Simulation summary

formula, symmetry, method, result
NaSiBO4, P63, r²SCAN, Si 3p orbital occupancy per atom 1.0; DOS-weighted average of E − E_VBM over occupied Si 3p states -4.76 eV; B 2p orbital occupancy per atom 1.1; DOS-weighted average of E − E_VBM over occupied B 2p states -5.76 eV; O 2p orbital occupancy per atom 5.1; DOS-weighted average of E − E_VBM over occupied O 2p states -2.90 eV
FeAu2CrS4, P-3m1, r²SCAN, Fe 3d orbital occupancy per atom 6.6; DOS-weighted average of E − E_VBM over occupied Fe 3d states -2.06 eV; Au 5d orbital occupancy per atom 9.6; DOS-weighted average of E − E_VBM over occupied Au 5d states -3.47 eV; Cr 3d orbital occupancy per atom 4.7; DOS-weighted average of E − E_VBM over occupied Cr 3d states -2.56 eV
Sc5Ni2In4, Pbam, r²SCAN, In 5p orbital occupancy per atom 2.5; In 5p-band center vs. EF (occupied states) -2.56 eV
NiRu2Al3, P4/mmm, r²SCAN, Ni 3d orbital occupancy per atom 8.9; Ni 3d-band center vs. EF (occupied states) -2.08 eV; Ru 4d orbital occupancy per atom 7.7; Ru 4d-band center vs. EF (occupied states) -2.16 eV; Al 3p orbital occupancy per atom 2.1; Al 3p-band center vs. EF (occupied states) -3.93 eV
LiCa2Si3, Pnnm, r²SCAN, Si 3p orbital occupancy per atom 3.5; Si 3p-band center vs. EF (occupied states) -2.63 eV
YUPt6, P4/mmm, r²SCAN, Pt 5d orbital occupancy per atom 8.9; Pt 5d-band center vs. EF (occupied states) -3.31 eV
YTa2Ga4, I4/mmm, r²SCAN, Ga 4p orbital occupancy per atom 2.2; Ga 4p-band center vs. EF (occupied states) -3.31 eV
VPd9Ga2, P4/mmm, r²SCAN, Ga 4p orbital occupancy per atom 1.9; Ga 4p-band center vs. EF (occupied states) -3.86 eV
Co2MnTi3(PO4)6, P1, r²SCAN+U, P 3p orbital occupancy per atom 1.0; DOS-weighted average of E − E_VBM over occupied P 3p states -7.13 eV; O 2p orbital occupancy per atom 5.0; DOS-weighted average of E − E_VBM over occupied O 2p states -4.92 eV
L12 MnPt3, Pm-3m, r²SCAN, Mn 3d orbital occupancy per atom 5.5; Mn 3d-band center vs. EF (occupied states) -2.84 eV; Pt 5d orbital occupancy per atom 9.0; Pt 5d-band center vs. EF (occupied states) -3.46 eV
Cu2V2O7, C2/c, r²SCAN+U, Cu 3d orbital occupancy per atom 9.2; DOS-weighted average of E − E_VBM over occupied Cu 3d states -3.48 eV; V 3d orbital occupancy per atom 2.9; DOS-weighted average of E − E_VBM over occupied V 3d states -3.84 eV; O 2p orbital occupancy per atom 4.9; DOS-weighted average of E − E_VBM over occupied O 2p states -3.04 eV
Ca2RhPd3Sn4, P-4m2, r²SCAN, Sn 5p orbital occupancy per atom 2.9; Sn 5p-band center vs. EF (occupied states) -3.07 eV
TiIrAl, P-62m, r²SCAN, Ti 3d orbital occupancy per atom 2.8; Ti 3d-band center vs. EF (occupied states) -2.34 eV; Ir 5d orbital occupancy per atom 8.0; Ir 5d-band center vs. EF (occupied states) -3.55 eV; Al 3p orbital occupancy per atom 2.4; Al 3p-band center vs. EF (occupied states) -3.62 eV
CsFePuCl6, C2, r²SCAN+U, Cs 5p orbital occupancy per atom 6.0; DOS-weighted average of E − E_VBM over occupied Cs 5p states -7.49 eV; Fe 3d orbital occupancy per atom 6.2; DOS-weighted average of E − E_VBM over occupied Fe 3d states -3.87 eV; Pu 6d orbital occupancy per atom 1.7; Pu 5f orbital occupancy per atom 5.2
KLi3TiO4, P-1, r²SCAN, K 3p orbital occupancy per atom 6.0; DOS-weighted average of E − E_VBM over occupied K 3p states -11.57 eV; Ti 3d orbital occupancy per atom 2.2; DOS-weighted average of E − E_VBM over occupied Ti 3d states -1.99 eV; O 2p orbital occupancy per atom 5.2; DOS-weighted average of E − E_VBM over occupied O 2p states -1.30 eV
RhAgZn2, P4/mmm, r²SCAN, Rh 4d orbital occupancy per atom 8.8; Rh 4d-band center vs. EF (occupied states) -2.28 eV; Ag 4d orbital occupancy per atom 9.8; Ag 4d-band center vs. EF (occupied states) -5.66 eV; Zn 3d orbital occupancy per atom 10; Zn 3d-band center vs. EF (occupied states) -7.62 eV
Ba5ScS6, C2/m, r²SCAN+rVV10, Ba 5p orbital occupancy per atom 6.0; Ba 5p-band center vs. EF (occupied states) -14.22 eV; Sc 3d orbital occupancy per atom 1.6; S 3p orbital occupancy per atom 5.3; S 3p-band center vs. EF (occupied states) -3.80 eV
Ca3Ag3Au2, P-62m, r²SCAN, Ag 4d orbital occupancy per atom 9.9; Ag 4d-band center vs. EF (occupied states) -4.90 eV; Au 5d orbital occupancy per atom 9.8; Au 5d-band center vs. EF (occupied states) -4.90 eV
Mg5Zn6Al, Immm, r²SCAN, Zn 3d orbital occupancy per atom 10; Zn 3d-band center vs. EF (occupied states) -7.81 eV; Al 3p orbital occupancy per atom 3.5; Al 3p-band center vs. EF (occupied states) -4.00 eV
CsScGeBr6, P312, r²SCAN+rVV10, Br 4p orbital occupancy per atom 5.4; DOS-weighted average of E − E_VBM over occupied Br 4p states -2.03 eV
Cu2AsSe4, P-42m, r²SCAN, Cu 3d orbital occupancy per atom 9.6; Cu 3d-band center vs. EF (occupied states) -2.38 eV; As 4s orbital occupancy per atom 1.6; As 4s-band center vs. EF (occupied states) -12.38 eV; As 4p orbital occupancy per atom 2.9; Se 4p orbital occupancy per atom 4.5
Sc2ZrNi3Al3, Amm2, r²SCAN, Al 3p orbital occupancy per atom 2.5; Al 3p-band center vs. EF (occupied states) -2.80 eV
ScPd5, Cmmm, r²SCAN, Sc 3d orbital occupancy per atom 1.7; Sc 3d-band center vs. EF (occupied states) -2.63 eV; Pd 4d orbital occupancy per atom 9.3; Pd 4d-band center vs. EF (occupied states) -2.62 eV
Ca3Ni2As3, Cmcm, r²SCAN, Ni 3d orbital occupancy per atom 9.0; Ni 3d-band center vs. EF (occupied states) -1.82 eV; As 4s orbital occupancy per atom 1.7; As 4s-band center vs. EF (occupied states) -11.14 eV; As 4p orbital occupancy per atom 4.4; As 4p-band center vs. EF (occupied states) -3.17 eV
Ag2MgGeS4, I-4, r²SCAN, Ag 4d orbital occupancy per atom 9.8; DOS-weighted average of E − E_VBM over occupied Ag 4d states -2.77 eV; Ge 4s orbital occupancy per atom 1.2; DOS-weighted average of E − E_VBM over occupied Ge 4s states -10.36 eV; Ge 4p orbital occupancy per atom 2.2; S 3p orbital occupancy per atom 4.9
WMoCr4, F-43m, r²SCAN, W 5d orbital occupancy per atom 4.9; W 5d-band center vs. EF (occupied states) -2.67 eV; Mo 4d orbital occupancy per atom 5.2; Mo 4d-band center vs. EF (occupied states) -2.64 eV; Cr 3d orbital occupancy per atom 5.2; Cr 3d-band center vs. EF (occupied states) -2.27 eV
C16H17NO4SZn, P21, r²SCAN+rVV10, C 2p orbital occupancy per atom 2.8; DOS-weighted average of E − E_VBM over occupied C 2p states -5.29 eV; O 2p orbital occupancy per atom 4.8; DOS-weighted average of E − E_VBM over occupied O 2p states -3.98 eV; S 3p orbital occupancy per atom 2.6; DOS-weighted average of E − E_VBM over occupied S 3p states -5.21 eV
TlCr3S5, C2/m, r²SCAN, Tl 6s orbital occupancy per atom 1.8; DOS-weighted average of E − E_VBM over occupied Tl 6s states -4.95 eV; Tl 6p orbital occupancy per atom 0.9; Cr 3d orbital occupancy per atom 4.7; DOS-weighted average of E − E_VBM over occupied Cr 3d states -2.55 eV; S 3p orbital occupancy per atom 4.7
CdGa2TeO6, C2/c, r²SCAN, Cd 4d orbital occupancy per atom 9.9; DOS-weighted average of E − E_VBM over occupied Cd 4d states -6.80 eV; Ga 4s orbital occupancy per atom 0.5; DOS-weighted average of E − E_VBM over occupied Ga 4s states -5.84 eV; Ga 4p orbital occupancy per atom 0.8; DOS-weighted average of E − E_VBM over occupied Ga 4p states -3.66 eV
K3CuO3, P-1, r²SCAN, K 3p orbital occupancy per atom 5.9; DOS-weighted average of E − E_VBM over occupied K 3p states -12.97 eV; Cu 3d orbital occupancy per atom 9.0; DOS-weighted average of E − E_VBM over occupied Cu 3d states -2.99 eV; O 2p orbital occupancy per atom 5.1; DOS-weighted average of E − E_VBM over occupied O 2p states -1.60 eV
SrVO3, P21/m, r²SCAN+U, V 3d orbital occupancy per atom 3.0; DOS-weighted average of E − E_VBM over occupied V 3d states -3.91 eV; O 2p orbital occupancy per atom 5.0; DOS-weighted average of E − E_VBM over occupied O 2p states -4.05 eV
K4Fe4(PO4)5, Cc, r²SCAN+U, K 3p orbital occupancy per atom 6.0; DOS-weighted average of E − E_VBM over occupied K 3p states -13.26 eV; Fe 3d orbital occupancy per atom 5.8; DOS-weighted average of E − E_VBM over occupied Fe 3d states -6.61 eV; P 3p orbital occupancy per atom 1.0; DOS-weighted average of E − E_VBM over occupied P 3p states -6.94 eV